Calculated properties

formula	symmetry	case	theory	remark	E<sub>f</sub> [eV/atom]	experiment
Sr<sub>2</sub>Lu<sub>6</sub>O<sub>11</sub>	#63	-	HSE06 hybrid DFT	-	-3.4	-
NpSc<sub>2</sub>Hf<sub>2</sub>Pt<sub>5</sub>	#63	-	r2SCAN meta-GGA	-	-1.2	-
Cd<sub>2</sub>ZnTe<sub>3</sub>	#119	-	PET-OMAD-S (machine-learned potential)	-	-0.4	-
Cs<sub>2</sub>La<sub>3</sub>YCl<sub>14</sub>	#63	-	r2SCAN+rVV10	-	-2.7	-
titanium dichloride (TiCl<sub>2</sub>)	#164	-	rev-vdW-DF2	-	-1.6	formation enthalpy = -513.8 kJ/mol (298 K)
CrB-type scandium monosilicide	-	-	r2SCAN meta-GGA	-	-0.9	-
Tl<sub>2</sub>NiCoCl<sub>6</sub>	#51	-	r2SCAN+U	-	-1.1	-
ordered KBr<sub>0.5</sub>Cl<sub>0.5</sub>	#166	-	r2SCAN+rVV10	-	-2.1	-
tetragonal perovskite rubidium cadmium fluoride	-	-	r2SCAN meta-GGA	-	-2.7	-
MoSCl	F-43m	-	r2SCAN meta-GGA	-	-1.1	-
Ti<sub>3</sub>CN<sub>2</sub>	#164	-	PBEsol+SOC	-	-1.6	-
BaGa<sub>4</sub>	#139	-	r2SCAN meta-GGA	-	-0.5	-
iron tetrafluoride (FeF<sub>4</sub>)	#87	-	r2SCAN+U+rVV10	-	-2.0	-
CsCrF<sub>3</sub>	#140	-	r2SCAN meta-GGA	-	-2.9	-
InGaAlP3	P3m1	-	LAK	doubtful: it includes the strain energy of another functional's geometry	-0.6	-
lead metasilicate (PbSiO<sub>3</sub>)	#14	-	r2SCAN meta-GGA	-	-2.3	PbSiO3 (phase not stated): formation enthalpy = -1145.7 kJ/mol (298 K)
lithium monoarsenide (LiAs)	#14	-	r2SCAN meta-GGA	-	-0.6	-
Sr<sub>3</sub>Y<sub>5</sub>Pt<sub>8</sub>	#221	-	r2SCAN meta-GGA	-	-1.1	-
Yb<sub>2</sub>NiH<sub>6</sub>	#139	-	r2SCAN meta-GGA	-	-0.5	-
Ca<sub>2</sub>Be(N<sub>3</sub>)N<sub>2</sub>	#166	-	DFT (PBE)	-	-0.4	-
CuAuI2	P-42m	-	r2SCAN+rVV10	-	0.0	-
ordered In<sub>0.5</sub>Ga<sub>0.5</sub>S	#2	-	r2SCAN+rVV10	-	-0.7	-
potassium graphite (KC<sub>8</sub>)	#191	-	r2SCAN meta-GGA	-	0.0	KC8 (Fddd): formation enthalpy = -32.5 kJ/mol (from graphite and excess metal)
Zr<sub>2</sub>FeCoSb<sub>2</sub>	#115	-	r2SCAN meta-GGA	-	-0.6	-
ThP<sub>2</sub>S<sub>6</sub>	#84	-	r2SCAN+rVV10	-	-1.0	-
Lu<sub>2</sub>NiSn<sub>6</sub>	#65	non-spin-polarized	r2SCAN meta-GGA	-	-0.4	-
LaYSi	#139	-	PET-MAD-S 1.6 (machine-learned potential)	-	-0.6	-
TlCu<sub>5</sub>Se<sub>3</sub>	#11	-	r2SCAN meta-GGA	-	-0.2	-
Lu<sub>3</sub>TiH<sub>8</sub>	#221	-	DFT (PBEsol)	-	-0.7	-
ThZnPN	#156	-	HSE06+D3	-	-1.2	-
MgAl4B	P6/mmm	-	r2SCAN meta-GGA	-	0.2	-
TiCoSi	#62	-	PET-OMat-S (machine-learned potential)	-	-0.8	-